DFT results

Compound  Symmetry  Functional  Result
Hf2TiNiCu2Al3  Amm2  r2SCAN  Hf 5d PDOS at E_F (states/eV/Hf atom) 0.65; Ti 3d PDOS at E_F (states/eV/Ti atom) 1.04; Ni 3d PDOS at E_F (states/eV/Ni atom) 0.21; Cu 3d PDOS at E_F (states/eV/Cu atom) 0.14; Al 3p PDOS at E_F (states/eV/Al atom) 0.21
CaMgAgGe2  I-4m2  r2SCAN  Ca 3d PDOS at E_F (states/eV/Ca atom) 0.15; Ag 4d PDOS at E_F (states/eV/Ag atom) 0.050; Ge 4s PDOS at E_F (states/eV/Ge atom) 0.023; Ge 4p PDOS at E_F (states/eV/Ge atom) 0.30
UPTe  I4/mmm  r2SCAN  U 6d PDOS at E_F (states/eV/U atom) 0.062; U 5f PDOS at E_F (states/eV/U atom) 0.52; P 3p PDOS at E_F (states/eV/P atom) 0.16; Te 5s PDOS at E_F (states/eV/Te atom) 0.002; Te 5p PDOS at E_F (states/eV/Te atom) 0.10
Zr4RuRh3  P4/mmm  r2SCAN  Zr 4d PDOS at E_F (states/eV/Zr atom) 0.76; Ru 4d PDOS at E_F (states/eV/Ru atom) 0.47; Rh 4d PDOS at E_F (states/eV/Rh atom) 0.74
Ta2NbIr3  Imma  r2SCAN  Ta 5d PDOS at E_F (states/eV/Ta atom) 0.96; Nb 4d PDOS at E_F (states/eV/Nb atom) 0.64; Ir 5d PDOS at E_F (states/eV/Ir atom) 0.35
La8Co3Ru  Cm  r2SCAN  La 5d PDOS at E_F (states/eV/La atom) 0.78; La 4f PDOS at E_F (states/eV/La atom) 0.070; Co 3d PDOS at E_F (states/eV/Co atom) 0.23; Ru 4d PDOS at E_F (states/eV/Ru atom) 0.17
ScPd4CuGa2  P4/mmm  r2SCAN  Sc 3d PDOS at E_F (states/eV/Sc atom) 0.56; Pd 4d PDOS at E_F (states/eV/Pd atom) 0.28; Cu 3d PDOS at E_F (states/eV/Cu atom) 0.18; Ga 4s PDOS at E_F (states/eV/Ga atom) 0.079; Ga 4p PDOS at E_F (states/eV/Ga atom) 0.56
Sc7C2Sb3  Cmmm  r2SCAN  Sc 3d PDOS at E_F (states/eV/Sc atom) 0.62; C 2p PDOS at E_F (states/eV/C atom) 0.082; Sb 5s PDOS at E_F (states/eV/Sb atom) 0.017; Sb 5p PDOS at E_F (states/eV/Sb atom) 0.10
Ba3Pt2Zn  Pnma  r2SCAN  Ba 5d PDOS at E_F (states/eV/Ba atom) 0.54; Pt 5d PDOS at E_F (states/eV/Pt atom) 0.10; Zn 3d PDOS at E_F (states/eV/Zn atom) 0.005
Ca2Mn2O5  Ima2  r2SCAN+U  Ca 3d PDOS at E_F (states/eV/Ca atom) 0.018; Mn 3d PDOS at E_F (states/eV/Mn atom) 0.48; O 2p PDOS at E_F (states/eV/O atom) 0.19
YNiPt  Imma  r2SCAN  Y 4d PDOS at E_F (states/eV/Y atom) 0.36; Ni 3d PDOS at E_F (states/eV/Ni atom) 0.46; Pt 5d PDOS at E_F (states/eV/Pt atom) 0.17
Sr3Ru4Ga4  I-43m  r2SCAN  Sr 4d PDOS at E_F (states/eV/Sr atom) 0.16; Ru 4d PDOS at E_F (states/eV/Ru atom) 0.52; Ga 4s PDOS at E_F (states/eV/Ga atom) 0.013; Ga 4p PDOS at E_F (states/eV/Ga atom) 0.15
vanadium disulfide (VS2)  R-3m  r2SCAN+rVV10  V 3d PDOS at E_F (states/eV/V atom) 0.40; S 3p PDOS at E_F (states/eV/S atom) 0.048
MgIrAs  Pnma  r2SCAN  Ir 5d PDOS at E_F (states/eV/Ir atom) 0.46; As 4s PDOS at E_F (states/eV/As atom) 0.072; As 4p PDOS at E_F (states/eV/As atom) 0.28
La8Mg2Al  C2/m  r2SCAN  La 5d PDOS at E_F (states/eV/La atom) 1.02; La 4f PDOS at E_F (states/eV/La atom) 0.11; Al 3p PDOS at E_F (states/eV/Al atom) 0.47
Mg2NbRh3  P-3m1  r2SCAN  Nb 4d PDOS at E_F (states/eV/Nb atom) 0.37; Rh 4d PDOS at E_F (states/eV/Rh atom) 0.16
Hf2RhCu3  P4mm  r2SCAN  Hf 5d PDOS at E_F (states/eV/Hf atom) 0.65; Rh 4d PDOS at E_F (states/eV/Rh atom) 0.46; Cu 3d PDOS at E_F (states/eV/Cu atom) 0.074
Ba2Au7Ga  P-4m2  r2SCAN  Ba 5d PDOS at E_F (states/eV/Ba atom) 0.33; Au 5d PDOS at E_F (states/eV/Au atom) 0.071; Ga 4s PDOS at E_F (states/eV/Ga atom) 0.056; Ga 4p PDOS at E_F (states/eV/Ga atom) 0.75
ZrMnP  Pnma  r2SCAN  Zr 4d PDOS at E_F (states/eV/Zr atom) 0.31; Mn 3d PDOS at E_F (states/eV/Mn atom) 0.38; P 3p PDOS at E_F (states/eV/P atom) 0.045
La4AgC  C2/c  r2SCAN  La 5d PDOS at E_F (states/eV/La atom) 1.21; La 4f PDOS at E_F (states/eV/La atom) 0.10; Ag 4d PDOS at E_F (states/eV/Ag atom) 0.070; C 2p PDOS at E_F (states/eV/C atom) 0.22
LaRh2Sb2  P4/nmm  r2SCAN  La 5d PDOS at E_F (states/eV/La atom) 0.71; La 4f PDOS at E_F (states/eV/La atom) 0.11; Rh 4d PDOS at E_F (states/eV/Rh atom) 0.58; Sb 5s PDOS at E_F (states/eV/Sb atom) 0.065; Sb 5p PDOS at E_F (states/eV/Sb atom) 0.32
Hf2ZrCo4Si4  Immm  r2SCAN  Hf 5d PDOS at E_F (states/eV/Hf atom) 0.28; Zr 4d PDOS at E_F (states/eV/Zr atom) 0.68; Co 3d PDOS at E_F (states/eV/Co atom) 0.61; Si 3p PDOS at E_F (states/eV/Si atom) 0.15
Ca16Mg12Ga  Cm  r2SCAN  Ca 3d PDOS at E_F (states/eV/Ca atom) 0.77; Ga 4s PDOS at E_F (states/eV/Ga atom) 0.026; Ga 4p PDOS at E_F (states/eV/Ga atom) 0.66
BaBi4Cu3O12  Im-3  r2SCAN+U  Ba 5d PDOS at E_F (states/eV/Ba atom) 0.005; Bi 6s PDOS at E_F (states/eV/Bi atom) 0.12; Bi 6p PDOS at E_F (states/eV/Bi atom) 0.021; Cu 3d PDOS at E_F (states/eV/Cu atom) 0.076; O 2p PDOS at E_F (states/eV/O atom) 0.12